Simulation summary

ordered Hf₀.₂₅Ti₀.₇₅O₂ [#71]
functional: PBEsol
unit-cell volume (24 atoms): 260.6 Å³

omega-phase niobium
functional: HSEsol
conventional cell volume (3 atoms): 53.50 Å³
volume per atom: 17.83 Å³

B2 RhGa [Pm-3m]
functional: PBE+D3
cell volume (2 atoms): 27.06 Å³
volume per atom: 13.53 Å³

CuGaW2O8 [C2/c]
functional: PBEsol
unit-cell volume (Z = 4): 513.1 Å³

In₄NAs₂P [#156]
functional: PBEsol
unit-cell volume: 192.5 Å³
number of formula units Z: 1

Ir₂PdZn₄ [#139]
functional: LDA
unit cell volume: 202.1 Å³
number of formula units Z: 2
volume per atom: 14.43 Å³

ZrTi₆Sb₆ [#191]
functional: r2SCAN
conventional cell volume (Z = 1): 259.7 Å³

BaAg₂PtSi [#107]
functional: PET-OMAD-S (machine-learned potential)
unit cell volume: 211.9 Å³
number of atoms in the cell: 10

TiWPtAl₃ [#38]
functional: HSE06
unit cell volume (12 atoms): 179.9 Å³

BaAl₄ [#139]
functional: PBEsol
unit cell volume (Z = 2): 229.4 Å³
volume per atom: 22.94 Å³

In₂GaB₃N₃P₃ [#157]
functional: PBE
cell volume: 160.7 Å³
number of atoms in the cell: 12
volume per atom: 13.39 Å³

Hf₃AgCu₂ [#123]
functional: TM
unit-cell volume (6 atoms): 103.3 Å³

Cd₂ZrScBi₂ [#115]
functional: BEEF-vdW
cell volume V: 161.2 Å³
number of atoms in the cell: 6

CdHgZn₂S₃Se [#8]
functional: Stillinger-Weber (force field)
cell volume V: 370.4 Å³
number of formula units Z: 2

Ta₃Ru₄Cu [#47]
functional: r2SCAN+SOC
unit cell volume (8 atoms): 120.1 Å³
volume per atom: 15.01 Å³

Ru₂Ni₅Ge₂Si₂ [#156]
functional: PBEsol
unit-cell volume: 137.5 Å³
number of atoms in the cell: 11

MgCdGe [F-43m]
functional: MS0
unit cell volume: 263.6 Å³
number of atoms in the cell: 12

Li₄ScRhSn₂ [#160]
functional: r2SCAN
volume of the unit cell (hexagonal axes): 410.6 Å³
number of atoms in the cell: 24
volume per atom: 17.11 Å³

SrLa₂Cu₂O₆ [#139]
functional: PBEsol
volume of the conventional unit cell: 287.8 Å³
number of atoms in the cell: 22

CdRu₂P [#63]
functional: MACE-MPA-0 (machine-learned potential)
remark: doubtful: it relaxed to a cell whose proportions differ from the given one's by over 8%
unit-cell volume: 246.2 Å³
number of formula units Z: 4

zinc-blende boron phosphide
functional: PET-OMAD-S (machine-learned potential)
unit cell volume (8 atoms): 92.30 Å³

Cd5STe4 [Imm2]
functional: PBEsol
cell volume: 640.4 Å³
number of formula units Z: 2

Ga₄Al₂As₃P₃ [#5]
functional: r2SCAN
cell volume V (24 atoms): 516.7 Å³

CoNiP [#129]
functional: r2SCAN
cell volume (Z = 2): 65.70 Å³
volume per atom: 10.95 Å³

CaCuAs [P63/mmc]
functional: r2SCAN
unit cell volume: 118.7 Å³
number of atoms in the cell: 6

NiAs-type aluminum phosphide
functional: PET-MAD-S 1.6 (machine-learned potential)
conventional cell volume (Z = 2): 64.12 Å³
volume per atom: 16.03 Å³

Ta₂CuAgAl₂ [#12]
functional: HSEsol
unit cell volume: 180.5 Å³
number of formula units Z: 2
volume per atom: 15.04 Å³

Hf₂V₃Cu [#166]
functional: MACE-MPA-0 (machine-learned potential)
unit cell volume (hexagonal axes): 288.3 Å³
number of formula units Z: 3

PrRu₂Ge₂ [#139]
functional: r2SCAN
cell volume (Z = 2): 184.8 Å³
volume per atom: 18.48 Å³

Pt2CuB [P63/mmc]
functional: r2SCAN
unit-cell volume (8 atoms): 101.4 Å³
volume per atom: 12.68 Å³

PbGeSeTe [#160]
functional: PBEsol
unit cell volume (hexagonal axes, Z = 3): 327.8 Å³

Pb₄Nb₂O₉ [#164]
functional: r2SCAN
unit cell volume: 239.0 Å³
number of atoms in the cell: 15